First-principles data

Formula & Space group & Theory & Result \\
\hline
rhombohedral O9 Re2 Sr3 & R-3m & r2SCAN & average partial charge on strontium by Bader partitioning 1.66 e; average partial charge on rhenium by Bader partitioning 2.79 e; average partial charge on oxygen by Bader partitioning -1.17 e \\
orthorhombic Ag1 Ti5 & Cmmm & r2SCAN & average partial charge on silver by Bader partitioning -1.88 e \\
rhombohedral Ag1 Cl6 Na1 Sr2 & R3 & r2SCAN+rVV10 & average partial charge on sodium by Bader partitioning 0.88 e; average partial charge on silver by Bader partitioning 0.62 e; average partial charge on strontium by Bader partitioning 1.64 e; average partial charge on chlorine by Bader partitioning -0.80 e \\
orthorhombic Bi3 Y1 & Pmm2 & r2SCAN+rVV10 & average partial charge on yttrium by Bader partitioning 1.70 e; average partial charge on bismuth by Bader partitioning -0.57 e \\
cubic perovskite CsYbF3 & - & r2SCAN & average partial charge on cesium by Bader partitioning 0.88 e; average partial charge on ytterbium by Bader partitioning 1.70 e; average partial charge on fluorine by Bader partitioning -0.86 e \\
rhombohedral La6 Pt1 Rh1 Ru2 & R3 & r2SCAN & average partial charge on lanthanum by Bader partitioning 1.14 e; average partial charge on ruthenium by Bader partitioning -1.71 e; average partial charge on rhodium by Bader partitioning -1.67 e; average partial charge on platinum by Bader partitioning -1.73 e \\
tetragonal La1 Pd1 Si3 & I4mm & r2SCAN & average partial charge on lanthanum by Bader partitioning 1.56 e; average partial charge on palladium by Bader partitioning -1.16 e; average partial charge on silicon by Bader partitioning -0.13 e \\
orthorhombic Pd1 Sr1 & Pnma & r2SCAN & average partial charge on strontium by Bader partitioning 1.30 e; average partial charge on palladium by Bader partitioning -1.30 e \\
tetragonal Al1 Mo1 Nb1 Ti1 & P4mm & r2SCAN & average partial charge on titanium by Bader partitioning 1.09 e; average partial charge on niobium by Bader partitioning 0.28 e; average partial charge on molybdenum by Bader partitioning -0.93 e; average partial charge on aluminum by Bader partitioning -0.45 e \\
Nb5Zn & P4/mmm & r2SCAN & average partial charge on niobium by Bader partitioning 0.14 e; average partial charge on zinc by Bader partitioning -0.70 e \\
tetragonal Ba8 Bi5 Br1 & I-4 & r2SCAN+rVV10 & average partial charge on barium by Bader partitioning 1.25 e; average partial charge on bismuth by Bader partitioning -1.82 e; average partial charge on bromine by Bader partitioning -0.90 e \\
trigonal Al1 Mg2 Pd3 & P-3m1 & r2SCAN & average partial charge on magnesium by Bader partitioning 1.60 e; average partial charge on palladium by Bader partitioning -1.58 e; average partial charge on aluminum by Bader partitioning 1.55 e \\
orthorhombic Al4 Ga1 Y1 & Immm & r2SCAN & average partial charge on yttrium by Bader partitioning 1.38 e; average partial charge on gallium by Bader partitioning -0.45 e; average partial charge on aluminum by Bader partitioning -0.23 e \\
Ti7Ga3 & C2/m & r2SCAN & average partial charge on titanium by Bader partitioning 0.67 e; average partial charge on gallium by Bader partitioning -1.55 e \\
monoclinic Ca3 Mg2 Rh1 & C2/c & r2SCAN & average partial charge on calcium by Bader partitioning 1.16 e; average partial charge on magnesium by Bader partitioning 0.02 e; average partial charge on rhodium by Bader partitioning -3.53 e \\
orthorhombic Ca1 S1 Sb2 Sr3 & Immm & r2SCAN+rVV10 & average partial charge on strontium by Bader partitioning 1.43 e; average partial charge on calcium by Bader partitioning 1.42 e; average partial charge on antimony by Bader partitioning -2.08 e; average partial charge on sulfur by Bader partitioning -1.56 e \\